- B20 NiSi [P213], at 300 K: DFT-r2SCAN Λ_median of heat-carrying phonons 9.6 nm, median group speed of heat-conducting phonon modes 2.9 km s⁻¹, median lifetime of heat-carrying phonons 3.2 ps
- BaP8 [P-1], at 300 K: DFT-r2SCAN Λ_median of heat-carrying phonons 69 nm, median group speed of heat-conducting phonon modes 2.6 km s⁻¹, median lifetime of heat-carrying phonons 24 ps
- USr₂Rb₃O₆ [C2/m], temperature: 600 K: r2SCAN+U Λ_median of heat-carrying phonons 6.7 nm, median group speed of heat-conducting phonon modes 2.3 km s⁻¹, median lifetime of heat-carrying phonons 3.5 ps
- LuCuS2 [P3m1], at 600 K: DFT-r2SCAN Λ_median of heat-carrying phonons 34 nm, median group speed of heat-conducting phonon modes 2.2 km s⁻¹, median lifetime of heat-carrying phonons 14 ps
- Ti₄C₃N [Pm3̄m], temperature: 300 K: DFT-r2SCAN Λ_median of heat-carrying phonons 74 nm, median group speed of heat-conducting phonon modes 5.4 km s⁻¹, median lifetime of heat-carrying phonons 13 ps
- cubic MgRbF₃, temperature: 300 K: DFT-r2SCAN Λ_median of heat-carrying phonons 8.2 nm, median group speed of heat-conducting phonon modes 2.8 km s⁻¹, median lifetime of heat-carrying phonons 3.6 ps
- Cd2Si2AsP3 [C2], at 300 K: DFT-r2SCAN Λ_median of heat-carrying phonons 370 nm, median group speed of heat-conducting phonon modes 2.9 km s⁻¹, median lifetime of heat-carrying phonons 110 ps
- VCr₂Se₄ [C2/m], temperature: 300 K: DFT-r2SCAN Λ_median of heat-carrying phonons 41 nm, median group speed of heat-conducting phonon modes 2.4 km s⁻¹, median lifetime of heat-carrying phonons 16 ps
- TeSe [P1], temperature: 300 K: r2SCAN+rVV10 Λ_median of heat-carrying phonons 22 nm, median group speed of heat-conducting phonon modes 1.7 km s⁻¹, median lifetime of heat-carrying phonons 11 ps
- BaIn₂P₄O₁₄ [C2/c], temperature: 600 K: DFT-r2SCAN Λ_median of heat-carrying phonons 2.5 nm, median group speed of heat-conducting phonon modes 2.3 km s⁻¹, median lifetime of heat-carrying phonons 1.1 ps
- cubic Y₂O₃ [Ia3̄], temperature: 600 K: DFT-r2SCAN Λ_median of heat-carrying phonons 58 nm, median group speed of heat-conducting phonon modes 3.4 km s⁻¹, median lifetime of heat-carrying phonons 13 ps
- La₂Br₅ [P2₁/m], temperature: 600 K: r2SCAN+rVV10 Λ_median of heat-carrying phonons 11 nm, median group speed of heat-conducting phonon modes 1.6 km s⁻¹, median lifetime of heat-carrying phonons 6.1 ps